trigonal HfSn2S2Se4 [#156]
functional: LDA
directionally averaged hole effective mass (harmonic mean): 0.556 m_e

orthorhombic La3ZnO6 [#36]
functional: r²SCAN
intraband plasma frequency: 0.33 eV
rms Fermi velocity ⟨v_F²⟩^(1/2): 0.68 ×10⁵ m/s
ρλ: 360 ×10⁻¹⁶ Ω m²
minimum plasma energy ħω_p: 0.20 eV
ħω_p (max): 0.44 eV
ρλ product along the best axis: 213 ×10⁻¹⁶ Ω m²

tetragonal TiSnO4 [#109], fluorine-for-oxygen substitution (F(O)), 8b site (0, 0.2, 0.24)
functional: r²SCAN with HSE06 band edges
remark: further charges may be stable
donor level (+/0) above Ev: 3.11 eV
donor level (+/0) below Ec: 0.32 eV

orthorhombic SrLaGa3O7 [#35], silicon-for-gallium substitution (Si(Ga)), crystallographic site 4d, (x, y, z) = (0.14, 0, 0.48)
functional: r²SCAN with HSE06 band edges
remark: further charges may be stable
transition level (+/−) above Ev: 4.63 eV
transition level (+/−) below Ec: 0.41 eV

monoclinic Y2BiO5 [#14]
functional: r²SCAN
remark: has imaginary modes; without LO-TO splitting
highest phonon wavenumber at q = 0 (without LO–TO splitting): 619 cm⁻¹

triclinic C4H6O2S2 [#2]
functional: r²SCAN+rVV10
average QTAIM atomic volume of C: 7.4 Å³
average QTAIM atomic volume of H: 5.1 Å³
average QTAIM atomic volume of O: 17.2 Å³
average QTAIM atomic volume of S: 25.1 Å³

trigonal Hf3S2Se2Te2 [#156], -2.25% (0001) biaxial strain
functional: rVV10
D(E) averaged from about 0.2 eV below to about 0.2 eV above EF: 0.258 states/eV per atom
strain energy per atom: 9.290 meV per atom
average of the two in-plane principal stresses (tension taken as positive): -2.480 GPa

monoclinic Ba2P7Br [#11]
functional: r²SCAN+rVV10
bulk modulus K: 35 GPa

tetragonal Sr2Rh4AgSb3 [#115]
functional: r²SCAN
intraband plasma frequency: 3.27 eV
rms Fermi velocity ⟨v_F²⟩^(1/2): 3.70 ×10⁵ m/s
ρλ: 18.5 ×10⁻¹⁶ Ω m²
minimum plasma energy ħω_p: 2.82 eV
ħω_p (max): 3.47 eV
ρλ product along the best axis: 16.4 ×10⁻¹⁶ Ω m²

Sr4AlSi3 [Pmm2]
functional: r²SCAN
formation enthalpy: -0.48 eV per atom

rhombohedral LuOF [#166]
functional: r²SCAN
GH: 72.34 GPa
polycrystalline Young's modulus (Hill): 188.6 GPa
c11: 263.0 GPa
c12: 116.4 GPa
c13: 114.7 GPa

cubic ScHfRhPt [#216]
functional: r²SCAN
scandium 3d occupation number per atom: 1.8
Sc 3d-band center vs. EF (occupied states): -3.08 eV
hafnium 5d occupation number per atom: 2.9
Hf 5d-band center vs. EF (occupied states): -3.31 eV
rhodium 4d occupation number per atom: 8.4
Rh 4d-band center vs. EF (occupied states): -2.98 eV

monoclinic Fe3Ir2 [#12]
functional: r²SCAN
largest sphere-integrated spin magnetic moment: 3.03 μB

monoclinic Sc6GaSe3S2 [#12]
functional: r²SCAN
average Bader charge of Sc: 1.60 e
average Bader charge of Ga: -1.89 e
average Bader charge of Se: -1.46 e
average Bader charge of S: -1.66 e

orthorhombic C7H10S2 [#43]
functional: r²SCAN+rVV10 shifted to the HSE06 gap
refractive index for 589 nm light polarised parallel to the a-axis: 1.80
real part of the refractive index for E ∥ b at 589 nm: 1.74
nc(589 nm): 1.77

2D heterostructure BiClTe/HfNCl
functional: r²SCAN+rVV10 with HSE06 band edges
remark: this method failed a lab check: barrier for holes
valence band offset ΔEv (positive if lower in the top layer): -1.528 eV

cubic SrIn2O4 [#227], T/K = 300
functional: r²SCAN
frequency at which the normalised accumulated lattice thermal conductivity for 100 nm crystallites reaches 50%: 66 cm⁻¹
frequency at which the normalised accumulated lattice thermal conductivity for 100 nm crystallites reaches 90%: 197 cm⁻¹

cubic NbIrTiAl [#216]
functional: LDA
remark: not the ground state; doubtful
lowest zone-centre optic mode frequency (negative when imaginary): 144.6 cm⁻¹

amorphous Ta0.76Bi0.24O2.26
functional: r²SCAN+rVV10
remark: a learned potential made the glass; this method failed its lab check; its conductivities tend to be low
Allen–Feldman thermal conductivity κAF at T = 600 K: 0.705 W/mK

trigonal NaSnVCl6 [#163]
functional: r²SCAN+U+rVV10
V spin moment magnitude (with SOC): 1.75 μB

monoclinic Li3ScU2Se6 [#12]
functional: r²SCAN
U spin moment magnitude (with SOC): 2.45 μB
total spin magnetization with SOC: 5.78 μB per formula unit

orthorhombic Mg3Hf2In3 [#47]
functional: r²SCAN
ε″ (interband, 3 eV): 15
ε″ (interband, 5 eV): 11

SrPdIn4 [Cmcm], (100) surface
functional: r²SCAN
electron work function: 3.85 eV

tetragonal LuNi2Ge2 [#139]
functional: r²SCAN
bare intraband plasma frequency ħω_p: 5.09 eV
minimum unscreened plasma energy over polarizations: 4.55 eV
ħω of the lowest plasmon: 17.43 eV
LSPR quality factor −ε′/ε″ (λ = 633 nm): 0.08
solar absorptance at zero transmittance: 43 %
visible transmittance T_vis at a film thickness of 10 nm: 41 %

tetragonal CaPdGa5 [#123]
functional: r²SCAN
λ at the reflectance dip: 410 nm
R at the reflectance dip: 59 %

triclinic Rb2In2(Te4O10)(TeO3)2 [#2], antisite indium on the rubidium sublattice (In(Rb)), growth conditions most conducive to defect formation
functional: r²SCAN with HSE06 band edges
remark: further charges may be stable
defect formation energy at mid-gap: 2.47 eV

trigonal Nb3TeBr7 [#156]
functional: RS-DDH
computed band gap: 1.55 eV

SrTa2O6(101) [Pnma]/Cs2TeCl6(111) [Fm-3m] junction
functional: r²SCAN+rVV10 with HSE06 band edges
valence band offset ΔEv (positive if lower in the substrate): -0.12 eV
conduction band offset ΔEc (positive if lower in the substrate): 1.50 eV

tetragonal TlBa2CuHgO5 [#107]
functional: r²SCAN+U
DOS at the Fermi level (SOC included): 0.16 per eV per atom

monoclinic K3NaRu2O8 [#15]
functional: r²SCAN
linear pressure coefficient of Eg: -35.0 meV/GPa
computed volume deformation potential of the band gap aV: 1.02 eV
computed volume deformation potential of the minimum direct band gap: 0.86 eV
log-log slope of magnetic moment versus volume: 0.06
incompressibility K: 29.2 GPa

orthorhombic K2Ni3S4 [#70]
functional: r²SCAN
static relative permittivity: 9.6

trigonal Ta6CN2 [#149]
functional: vdW-DF3-opt2
atomic volume: 13.4 Å3/atom